r2SCAN gives Y4MgAg3 (Im-3m) a net magnetization of 0.00 μ_B/atom.

HSE06 gives KClO3 phase I a net magnetization of 0.00 μ_B/atom.

HSEsol predicts that ZrS3 (P21/m) has a net magnetization of 0.00 μ_B/atom.

r2SCAN gives CaTi2N2 (I4/mmm) a net magnetization of 0.00 μ_B/atom.

r2SCAN gives NaCaP (P-62m) a net magnetization of 0.00 μ_B/atom.

r2SCAN gives ZrPd3 (#194) a net magnetization of 0.00 μ_B/atom.

r²SCAN+rVV10 gives Y2MgTe4 (#166) a net magnetization of 0.00 μ_B/atom.

PBEsol predicts that PdTl5Pb2 (#87) has a net magnetization of 0.00 μ_B/atom.

r²SCAN+rVV10 gives wurtzite AlSb (P63mc) a net magnetization of 0.00 μ_B/atom.

r²SCAN+rVV10 gives Na3MnNH2 (#129) a net magnetization of 0.00 μ_B/atom.

r2SCAN gives cubic K2SiH6 (Fm-3m) a net magnetization of 0.00 μ_B/atom.

vdW-DF-cx predicts that pilsenite (Bi4Te3) (R-3m) has a net magnetization of 0.00 μ_B/atom.

r2SCAN predicts that TlPd2S3 (P-3m1) has a net magnetization of 0.00 μ_B/atom.

PBE gives NiAgIr2 (#123) (same cell size and shape as NiAgCu2) a net magnetization of 0.00 μ_B/atom.

r2SCAN predicts that AuZn5 (P-62m) has a net magnetization of 0.00 μ_B/atom.